Simulation summary

compound & symmetry & case & functional & remark & result \\
\hline
F-43m CdS(110) on Fm-3m PbSe(100) & - & - & r²SCAN+rVV10 & - & work of separation 0.39 J/m²; shortest distance across 2.86 Å; interface dipole 0.75 eV \\
LaB2C & R-3m & - & r2SCAN meta-GGA & - & interband ε2 (3 eV) 8.8; interband ε2 (5 eV) 5.8 \\
Mn$_3$B (manganese boride) & Cmcm & - & r2SCAN meta-GGA & - & energy of formation -0.22 eV per atom \\
B20 RuGe & - & -3% uniaxial strain along [001] & r2SCAN meta-GGA & without LO-TO splitting & top optical phonon 304 cm⁻¹ \\